Y2Ir2In (Immm) / DFT (r2SCAN) / solar absorptance of a flat surface: 47 % / plasmonic quality factor −ε1/ε2 at 300 nm: 0.19 / reflectivity R(λ = 300 nm): 48 % / luminous transmittance in daylight (10 nm film): 33 % / reflectance difference between polarizations at 300 nm: 11 points / Ep,mid/Ep,max of the three principal plasma energies: 0.77